Simulation summary

| crystal | symmetry | system | method | remark | result | experiment |
|---|---|---|---|---|---|---|
| BaSn(PO4)2 | C2/m | electrons | r2SCAN with spin–orbit coupling | - | highest power factor over relaxation time (300 K) 3.3 ×10¹⁰ W/(m K² s); highest power factor over relaxation time (600 K) 8.8 ×10¹⁰ W/(m K² s); highest power factor over relaxation time (900 K) 15 ×10¹⁰ W/(m K² s) | - |
| full-Heusler MnCo2Ge | - | - | DFT (LDA) | - | net magnetic moment 1.25 μB per atom | saturation moment per atom = 1.28 μB |
| trigonal CaSr2Se3 | P-3m1, #164 | holes | HSE06 with spin–orbit coupling | - | Seebeck coefficient at 300 K (doping 1e+18 per cm³) 489 μV/K; Seebeck coefficient at 300 K (doping 1e+19 per cm³) 294 μV/K; Seebeck coefficient at 300 K (doping 1e+20 per cm³) 121 μV/K | - |
| C21H16O3 | P21 | - | r2SCAN+rVV10 shifted to the HSE06 gap | - | onset of direct absorption at 1 per μm 3.52 eV; computed onset above band gap 0.00 eV; onset of direct absorption at 10 per μm 3.60 eV; direct absorption at 589 nm 0.00 per μm; efficiency of an ideal solar cell 0.5 μm thick by direct absorption 1.1 % | - |
| Li2CaGeO4 | I-42m | - | DFT (r2SCAN) | - | formation energy -2.45 eV per atom | - |
| monoclinic CoP2 | P2_1/c, #14 | V_P, 4e site, x = 0.34, y = 0.63, z = 0.13, in the growth limit that most favours the defect | r2SCAN with HSE06 band edges | - | formation energy with Fermi level in mid gap 2.48 eV | - |
| trigonal Zn2AgNi2Ca | P-3m1, #164 | lattice parameters set to CaAu2AgZn2 values | hybrid DFT (HSE06) | - | computed band gap 0.00 eV | - |
| monoclinic GaC4N2H4Cl3 | C2/c, #15 | - | r2SCAN+rVV10 | - | bulk modulus 16 GPa | - |
| antifluorite Li2Te | Fm-3m, #225 | - | r2SCAN+rVV10 | - | formation energy -1.18 eV per atom | formation enthalpy = -85 kcal/mol (298 K) |
| hexagonal Al12Ta5Ti3Hf8 | P6mm, #183 | - | DFT (r2SCAN) | - | volume 17.6 Å³ per atom | - |
| tetragonal VAlSbO6 | P4_2nm, #102 | - | r2SCAN+U | - | field gradient Vzz (Al) 0.66 ×10²¹ V/m²; field gradient's asymmetry (Al) 0.34; quadrupole coupling size (Al) 2.34 MHz; highest NQR line (Al) 0.687 MHz; field gradient Vzz (V) 9.02 ×10²¹ V/m²; field gradient's asymmetry (V) 0.21 | - |
| monoclinic V2P2O7 | C2/m, #12 | - | r2SCAN+U | - | bulk modulus 135 GPa | - |
| tetragonal ZnCuSrSi2 | I-4m2, #119 | - | DFT (r2SCAN) | metallic, and in good metals electrons carry most of the heat | bulk over shear modulus 1.33; longitudinal sound speed 5.73 km/s; transverse sound speed 3.51 km/s; mean sound speed 3.88 km/s; Debye temperature 441 K; minimum lattice thermal conductivity 1.0 W/(m K) | - |
| tetragonal NbRb3O4 | I-42m, #121 | under biaxial strain of +1.5% in the (100) plane | SevenNet-l3i5+D3(BJ) (machine-learned potential) | - | energy relative to the unstrained cell 1.075 meV/atom; mean in-plane stress, positive in tension 0.475 GPa | - |
| Zr5AlSn2 | I4/mcm | (112) surface | DFT-PBEsol | - | surface energy 1.83 J/m² | - |
| monoclinic Mg2Ge3O8 | C2/m, #12 | - | hybrid DFT (HSE06) | - | computed band gap 5.32 eV | - |
| amorphous Ge–Se (46 at.% Ge and 54 at.% Se) | - | - | r2SCAN+rVV10 | a learned potential made the glass; this method failed its lab check; its conductivities tend to be low | Allen-Feldman thermal conductivity at 300 K 0.195 W/(m K); thermal diffusivity at 300 K 0.134 mm²/s | - |
| AlN | Fm-3m | -1.5% uniaxial strain along [001] | DFT-PBEsol | - | hole mass (harmonic mean over directions) 0.598 m_e; energy relative to the unstrained cell 2.331 meV/atom; uniaxial stress, positive in tension -6.162 GPa | - |
| BaCo10As6 | Pnma | - | DFT (r2SCAN) | - | field gradient Vzz (Ba) -6.67 ×10²¹ V/m²; field gradient's asymmetry (Ba) 0.88; quadrupole coupling size (Ba) 38.1 MHz; highest NQR line (Ba) 21.4 MHz | - |
| tetragonal ZnLaSbO | P4/nmm, #129 | - | HSE06 with spin–orbit coupling | - | undoped Seebeck coefficient with scattering by density of states (300 K) -389 μV/K; undoped Seebeck coefficient with scattering by density of states (600 K) -268 μV/K; undoped Seebeck coefficient with scattering by density of states (900 K) -223 μV/K | - |
| Li3Ce3InS8 | R-3m | - | hybrid DFT (HSE06) | - | sizes of the largest moments within atomic spheres (Ce) 0.98 μB | - |
| triclinic BiAgSiSe4 | P1, #1 | - | vdW-DF2 | doubtful: the cells may differ in a second way, such as a distortion that only some of them made, so their differences needn't come from the stated change | computed band gap 0.99 eV | - |
| bilayer Td-MoTe2 | - | - | r2SCAN+rVV10 | - | normal stiffness 44.2 GPa/nm; shear stiffness 15.6 GPa/nm; gap between the layers' outermost nuclei 3.044 Å | - |
| orthorhombic BaSi2O2N2 | Pbcn, #60 | C_N | r2SCAN with HSE06 band edges | - | zero phonon line (hole capture at charge -1) 2.27 eV; relaxation energy (hole capture at charge -1) 1.12 eV; mean phonon energy (hole capture at charge -1) 77 meV; lower bound on the Huang Rhys factor (hole capture at charge -1) 14.6; classical barrier to nonradiative capture (hole capture at charge -1) 0.30 eV; emission peak if radiative (hole capture at charge -1) 1.15 eV | - |